Computed values

compound; space group; theory; result
C8H18N8O4S2; P21/c; r²SCAN+rVV10; "mean atoms-in-molecules (AIM) charge on C 1.09 e; mean atoms-in-molecules (AIM) charge on H 0.40 e; mean atoms-in-molecules (AIM) charge on O -1.29 e; mean atoms-in-molecules (AIM) charge on N -1.34 e; mean atoms-in-molecules (AIM) charge on S -0.04 e"
Ba2CaCu4O8; Cmmm; DFT (r2SCAN); "mean atoms-in-molecules (AIM) charge on Ba 1.56 e; mean atoms-in-molecules (AIM) charge on Ca 1.59 e; mean atoms-in-molecules (AIM) charge on Cu 1.15 e; mean atoms-in-molecules (AIM) charge on O -1.16 e"
Sr3AlGe2; Pnma; DFT (r2SCAN); "mean atoms-in-molecules (AIM) charge on Sr 1.30 e; mean atoms-in-molecules (AIM) charge on Al 0.57 e; mean atoms-in-molecules (AIM) charge on Ge -2.23 e"
Y2Ni3Ge4; Cmce; DFT (r2SCAN); "mean atoms-in-molecules (AIM) charge on Y 1.61 e; mean atoms-in-molecules (AIM) charge on Ni -0.36 e; mean atoms-in-molecules (AIM) charge on Ge -0.53 e"
Gd3Bi2O8; Cm; DFT (r2SCAN); "mean atoms-in-molecules (AIM) charge on Gd 2.15 e; mean atoms-in-molecules (AIM) charge on Bi 2.02 e; mean atoms-in-molecules (AIM) charge on O -1.31 e"
Ca2HfRuO6; P21/c; DFT (r2SCAN); "mean atoms-in-molecules (AIM) charge on Ca 1.60 e; mean atoms-in-molecules (AIM) charge on Hf 2.64 e; mean atoms-in-molecules (AIM) charge on Ru 1.88 e; mean atoms-in-molecules (AIM) charge on O -1.29 e"
ThB2C; R-3m; DFT (r2SCAN); "mean atoms-in-molecules (AIM) charge on Th 1.97 e; mean atoms-in-molecules (AIM) charge on B 0.27 e; mean atoms-in-molecules (AIM) charge on C -2.50 e"
La2ZnAl; Pmm2; DFT (r2SCAN); "mean atoms-in-molecules (AIM) charge on La 1.03 e; mean atoms-in-molecules (AIM) charge on Zn -1.01 e; mean atoms-in-molecules (AIM) charge on Al -1.05 e"
LuSnSbO6; P312; DFT (r2SCAN); "mean atoms-in-molecules (AIM) charge on Lu 2.32 e; mean atoms-in-molecules (AIM) charge on Sn 2.57 e; mean atoms-in-molecules (AIM) charge on Sb 3.06 e; mean atoms-in-molecules (AIM) charge on O -1.32 e"
YPd5Al2; I4/mmm; DFT (r2SCAN); "mean atoms-in-molecules (AIM) charge on Y 1.75 e; mean atoms-in-molecules (AIM) charge on Pd -1.13 e; mean atoms-in-molecules (AIM) charge on Al 1.95 e"
SrZrPt; P4/nmm; DFT (r2SCAN); "mean atoms-in-molecules (AIM) charge on Sr 1.28 e; mean atoms-in-molecules (AIM) charge on Zr 1.41 e; mean atoms-in-molecules (AIM) charge on Pt -2.69 e"
Ag3HgVO4; P1; r²SCAN+U; "mean atoms-in-molecules (AIM) charge on Ag 0.51 e; mean atoms-in-molecules (AIM) charge on Hg 0.48 e; mean atoms-in-molecules (AIM) charge on V 2.24 e; mean atoms-in-molecules (AIM) charge on O -1.07 e"
Rb3AgF7; P4/mbm; DFT (r2SCAN); "mean atoms-in-molecules (AIM) charge on Rb 0.92 e; mean atoms-in-molecules (AIM) charge on Ag 1.76 e; mean atoms-in-molecules (AIM) charge on F -0.65 e"
CuTeF6; P-1; r²SCAN+U; "mean atoms-in-molecules (AIM) charge on Cu 1.48 e; mean atoms-in-molecules (AIM) charge on Te 2.81 e; mean atoms-in-molecules (AIM) charge on F -0.72 e"
Sc4Ni2Pt; R-3m; DFT (r2SCAN); "mean atoms-in-molecules (AIM) charge on Sc 1.46 e; mean atoms-in-molecules (AIM) charge on Ni -1.85 e; mean atoms-in-molecules (AIM) charge on Pt -2.15 e"
HfNb2Mo3; P4/mmm; DFT (r2SCAN); "mean atoms-in-molecules (AIM) charge on Hf 1.06 e; mean atoms-in-molecules (AIM) charge on Nb 0.55 e; mean atoms-in-molecules (AIM) charge on Mo -0.72 e"
FrRb3Au4; R-3m; DFT (r2SCAN); "mean atoms-in-molecules (AIM) charge on Fr 0.76 e; mean atoms-in-molecules (AIM) charge on Rb 0.79 e; mean atoms-in-molecules (AIM) charge on Au -0.78 e"
V3Cr2; I4/mmm; DFT (r2SCAN); "mean atoms-in-molecules (AIM) charge on V 0.33 e; mean atoms-in-molecules (AIM) charge on Cr -0.50 e"
Ni3Pt2; Pm; DFT (r2SCAN); "mean atoms-in-molecules (AIM) charge on Ni 0.27 e; mean atoms-in-molecules (AIM) charge on Pt -0.40 e"
Ba4Rh3O10; P21/c; DFT (r2SCAN); "mean atoms-in-molecules (AIM) charge on Ba 1.61 e; mean atoms-in-molecules (AIM) charge on Rh 1.52 e; mean atoms-in-molecules (AIM) charge on O -1.10 e"
AgZnGa2; P4/mmm; DFT (r2SCAN); "mean atoms-in-molecules (AIM) charge on Ag -0.24 e; mean atoms-in-molecules (AIM) charge on Zn 0.20 e; mean atoms-in-molecules (AIM) charge on Ga 0.02 e"
ordered Sc5Ge1.5Si1.5; P-62m; DFT (r2SCAN); "mean atoms-in-molecules (AIM) charge on Sc 1.38 e; mean atoms-in-molecules (AIM) charge on Ge -2.18 e; mean atoms-in-molecules (AIM) charge on Si -2.26 e"
Cr2IrC; R3m; DFT (r2SCAN); "mean atoms-in-molecules (AIM) charge on Cr 1.11 e; mean atoms-in-molecules (AIM) charge on Ir -0.74 e; mean atoms-in-molecules (AIM) charge on C -1.48 e"
2H-WTe2; -; r²SCAN+rVV10; "mean atoms-in-molecules (AIM) charge on W 0.73 e; mean atoms-in-molecules (AIM) charge on Te -0.36 e"
MgRh6SiP3; P-6m2; DFT (r2SCAN); "mean atoms-in-molecules (AIM) charge on Mg 1.66 e; mean atoms-in-molecules (AIM) charge on Rh -0.30 e; mean atoms-in-molecules (AIM) charge on Si 0.81 e; mean atoms-in-molecules (AIM) charge on P -0.22 e"
Ca6PoSe5; C2/m; r²SCAN+rVV10; "mean atoms-in-molecules (AIM) charge on Ca 1.49 e; mean atoms-in-molecules (AIM) charge on Po -1.39 e; mean atoms-in-molecules (AIM) charge on Se -1.51 e"
Sc3AuGa2; P4/mmm; DFT (r2SCAN); "mean atoms-in-molecules (AIM) charge on Sc 1.49 e; mean atoms-in-molecules (AIM) charge on Au -1.74 e; mean atoms-in-molecules (AIM) charge on Ga -1.36 e"
RbLa(CO3)2; C2/c; DFT (r2SCAN); "mean atoms-in-molecules (AIM) charge on Rb 0.90 e; mean atoms-in-molecules (AIM) charge on La 2.31 e; mean atoms-in-molecules (AIM) charge on C 2.36 e; mean atoms-in-molecules (AIM) charge on O -1.32 e"
CaAl2SiO6; P2/c; DFT (r2SCAN); "mean atoms-in-molecules (AIM) charge on Ca 1.62 e; mean atoms-in-molecules (AIM) charge on Al 2.58 e; mean atoms-in-molecules (AIM) charge on Si 3.32 e; mean atoms-in-molecules (AIM) charge on O -1.69 e"
YAgMgF6; P42nm; DFT (r2SCAN); "mean atoms-in-molecules (AIM) charge on Ag 0.79 e; mean atoms-in-molecules (AIM) charge on Y 2.40 e; mean atoms-in-molecules (AIM) charge on Mg 1.80 e; mean atoms-in-molecules (AIM) charge on F -0.83 e"
Sr3In8Al3; Immm; DFT (r2SCAN); "mean atoms-in-molecules (AIM) charge on Sr 1.33 e; mean atoms-in-molecules (AIM) charge on In -0.52 e; mean atoms-in-molecules (AIM) charge on Al 0.05 e"
CoNi2Ir3; C2/m; DFT (r2SCAN); "mean atoms-in-molecules (AIM) charge on Co 0.48 e; mean atoms-in-molecules (AIM) charge on Ni 0.25 e; mean atoms-in-molecules (AIM) charge on Ir -0.33 e"